At the DFT-PBEsol level, monoclinic ordered MnSi$_{0.5}$Ge$_{0.5}$ (P2$_{1}$) (+0.8% equibiaxial strain in (001)) shows a maximum first-shell bond length around germanium of 2.861 Å and a strain perpendicular to the (001) plane of -0.477 %.